cubic SiB6
functional: LDA
lowest Γ-point phonon frequency excluding acoustic modes (imaginary reported as negative): -238.6 cm-1

RbSbTeO6 in P312, no. 149
functional: r2SCAN
avg. Bader charge (Rb): 0.91 e
avg. Bader charge (Sb): 3.04 e
avg. Bader charge (Te): 3.39 e
avg. Bader charge (O): -1.22 e

Fe2PdAl3 in Pmmm
functional: r2SCAN
average volume per atom: 13.1 Å3/atom

CaPd2Sn3 in C2/m
functional: r2SCAN
bare plasma frequency ωpl: 3.35 eV
RMS Fermi velocity: 5.60 ×10⁵ m/s
product of resistivity and mean free path: 25.8 ×10⁻¹⁶ Ω m²
ωp,min: 2.88 eV
maximum plasma frequency: 4.07 eV
figure of merit ρλ along the optimal transport axis: 18.2 ×10⁻¹⁶ Ω m²

Fe2TiO4 in C2/c, no. 15
functional: r²SCAN+U
Vzz(Ti): -3.47 ×10²¹ V/m²
η of the EFG at Ti: 0.58
Ti NQCC (absolute value): 20.7 MHz
Ti NQR frequency ν_NQR (highest line): 4.29 MHz

MgAl10O16 in R3m, no. 160
functional: r2SCAN
remark: signs depend on the cell's orientation
second-order non-linear optical coefficient d22: -0.10 pm/V
second-order non-linear optical coefficient d31: -0.07 pm/V
second-order non-linear optical coefficient d33: -0.06 pm/V

SrZn2AlSi in I4mm, no. 107, neutral Al-site vacancy (V_Al), 25 atoms per supercell
functional: PBEsol
electronic DOS in a window of about ±0.4 eV centered on the Fermi energy: 0.327 states/eV per atom

MgNiIr in Imma
functional: r2SCAN
remark: metallic, and in good metals electrons carry most of the heat
B/G: 2.29
vl: 5.14 km/s
shear wave velocity: 2.70 km/s
Debye velocity: 3.02 km/s
characteristic Debye temperature Θ: 369 K
amorphous limit of the lattice thermal conductivity: 0.99 W/m-K